a learned potential, harmonic, at constant volume, on a structure that the potential relaxed and DFT didn't run on Sr4CaAl9 (space group R-3m, #166), element: Al finished: constant-volume heat capacity CV at 298 K (MLIP, harmonic approximation) = 328 J/(mol K)
PET-MAD, harmonic, at constant volume, on a structure that the potential relaxed and DFT didn't run on Cu2RhO2F (space group P21/m, #11) finished: constant-volume heat capacity CV at 298 K (MLIP, harmonic approximation) = 117.6 J/(mol K)
PET-MAD, harmonic, at constant volume, on a structure that the potential relaxed and DFT didn't run on NiIn2O5 (space group C2/m, #12) finished: constant-volume heat capacity CV at 298 K (MLIP, harmonic approximation) = 148.8 J/(mol K)
PET-OMat, harmonic, at constant volume, on a structure that the potential relaxed and DFT didn't run on CoSbO2(PO4) (space group P-1, #2) finished: constant-volume heat capacity CV at 298 K (MLIP, harmonic approximation) = 158.4 J/(mol K)
a learned potential, harmonic, at constant volume, without any electrons' part, on a structure that the potential relaxed and DFT didn't run on GaVO4 (space group Pc, #7) finished: constant-volume heat capacity CV at 298 K (MLIP, harmonic approximation) = 106.8 J/(mol K)
PET-MAD, harmonic, at constant volume, on a structure that the potential relaxed and DFT didn't run on HfNiAs2 (space group Pbam) finished: constant-volume heat capacity CV at 298 K (MLIP, harmonic approximation) = 94.4 J/(mol K)
PET-OMat, harmonic, at constant volume, on a structure that the potential relaxed and DFT didn't run on La6VN (space group P21/m) finished: constant-volume heat capacity CV at 298 K (MLIP, harmonic approximation) = 186.4 J/(mol K)
PET-MAD, harmonic, at constant volume, on a structure that the potential relaxed and DFT didn't run on PtIn2Se5 (space group I-4m2, #119) finished: constant-volume heat capacity CV at 298 K (MLIP, harmonic approximation) = 191.2 J/(mol K)